DFT results

Within DFT-r2SCAN, CsCdBr3 (space group I4/mcm) is found to have a volume of the conventional unit cell (20 atoms) of 680.8 Å³. ScAl$_{26}$P$_{27}$ (space group F$\bar{4}$3m, cubic) was studied in B3LYP, where its unit cell volume equals 4579 Å³ and its number of atoms in the cell equals 216. KPdF$_{4}$ (space group C2/c, monoclinic) was studied in r2SCAN+rVV10, where its unit cell volume equals 342.7 Å³, its number of formula units Z equals 4 and its volume per atom equals 14.28 Å³. WPtRu (space group P4/nmm, tetragonal) was studied in DFT-PBEsol, where its unit cell volume (6 atoms) equals 88.10 Å³. Within HSEsol, columbium carbide (NbC) (space group Cmcm, orthorhombic) is found to have a unit cell volume of 95.47 Å³ and a number of formula units Z of 4. Within r2SCAN+rVV10, Ag$_{2}$ZnTeI$_{2}$ (space group P3m1, trigonal) is found to have a unit cell volume of 384.4 Å³ and a number of atoms in the cell of 12. C$_{2}$H$_{6}$B$_{2}$F$_{2}$ (space group P$\bar{1}$, triclinic) was studied in r2SCAN+D4, where its unit-cell volume equals 115.2 Å³ and its number of atoms in the cell equals 12. Within DFT-PBEsol, MgTlBi (space group F$\bar{4}$3m, cubic) is found to have a volume of the conventional unit cell of 352.1 Å³ and a number of formula units Z of 4.